vanadium palladium silicide (VPd₅Si) (P4/mmm) by LDA (VWN) (remark: another spin order may be lower) -> magnetic moment 1.33 μB/formula unit
Cd2CuZnO4 (P-42m) by r2SCAN (remark: doubtful: it relaxed to a cell whose proportions differ from the given one's by over 8%; another spin order may be lower) -> magnetic moment 1.00 μB/formula unit
tin telluride (SnTe₄) (I4₁/a) by r2SCAN+rVV10 -> magnetic moment 0.00 μB/formula unit
Ti-Sn compound Ti₈Sn (I4/mmm) by r2SCAN -> magnetic moment 0.00 μB/formula unit
lanthanum nickel oxide (LaNi₂O₄) (I4₁/a) by PBEsol -> magnetic moment 1.00 μB/formula unit
Cu₂Zn₃SiS₆ (Cm) by HSE06 -> magnetic moment 0.00 μB/formula unit
Mo-Pt compound MoPt₃ (Pm3̄m) by LDA -> magnetic moment 0.09 μB/formula unit
Pb2NbMoSe4 (Pmm2) by rev-vdW-DF2 -> magnetic moment 0.00 μB/formula unit
LaScPtFeZn₄ (Amm2) by SOGGA (remark: another spin order may be lower) -> magnetic moment 1.83 μB/formula unit
cobalt aluminum oxide (Co₂Al₂O₅) (P6₃/mmc) by r2SCAN -> magnetic moment 0.00 μB/formula unit
Ni-Rh-Pd compound Ni₂RhPd₂ (I4mm) by r2SCAN -> magnetic moment 3.53 μB/formula unit
RbAlSi₂O₆ (P2₁) by r2SCAN -> magnetic moment 0.00 μB/formula unit
Mn-Ni-Al-Sn compound MnNiAlSn (F4̄3m) by MS2 (remark: another spin order may be lower) -> magnetic moment 3.85 μB/formula unit
La₂O₂ICl (P4mm) by r2SCAN -> magnetic moment 0.00 μB/formula unit
AgZn2BO4 (I-42m) by HSE06 -> magnetic moment 0.00 μB/formula unit
tin rhenium selenide (SnReSe₄) (P2/m) by r2SCAN (remark: another spin order may be lower) -> magnetic moment 1.38 μB/formula unit
Li₂HgSiTe₄ (I4̄) by r2SCAN+rVV10 -> magnetic moment 0.00 μB/formula unit
PdSn (Pnma) by r2SCAN -> magnetic moment 0.00 μB/formula unit
magnesium telluride (MgTe) (P6₄22) by r2SCAN+rVV10 -> magnetic moment 0.00 μB/formula unit
sodium cadmium uranium selenide (Na₃Cd₂USe₆) (C2/m) by r2SCAN+rVV10 -> magnetic moment 0.00 μB/formula unit
hexagonal Pd2Ge (P-62m) by AM05 -> magnetic moment 0.00 μB/formula unit
Ca3IrO5 (P-1) by r2SCAN (remark: the magnetic order is undecided) -> magnetic moment 1.00 μB/formula unit
SrCu₃Si₄O₁₂ (Im3̄) by HSE06 (remark: another spin order may be lower) -> magnetic moment 3.0 μB/formula unit
rhombohedral LaOF (R-3m) by PBEsol -> magnetic moment 0.00 μB/formula unit
CuGe₁₂Si₁₆P₃ (P1) by r2SCAN -> magnetic moment 0.00 μB/formula unit
Zr6RuSb2 (I4/mmm) by r2SCAN -> magnetic moment 0.00 μB/formula unit
molybdenum arsenide (Mo₃As₅) (P6̄m2) by r2SCAN+rVV10 -> magnetic moment 0.00 μB/formula unit
Mn3Rh4Sb (R-3m) by r2SCAN+rVV10 -> magnetic moment 14.01 μB/formula unit
BiSiSe₂ (R3̄m) by r2SCAN+rVV10 -> magnetic moment 0.00 μB/formula unit
Ti-Co-Pt-Al compound TiCoPt₂Al₂ (Amm2) by r2SCAN (remark: another spin order may be lower) -> magnetic moment 1.02 μB/formula unit
rubidium terbium selenide (RbTbSe₂) (R3̄m) by r2SCAN (remark: 4f moments left out) -> magnetic moment 0.00 μB/formula unit
Fe-Al-Ga compound Fe₉Al₂Ga (P3̄m1) by PBEsol (remark: another spin order may be lower) -> magnetic moment 20.38 μB/formula unit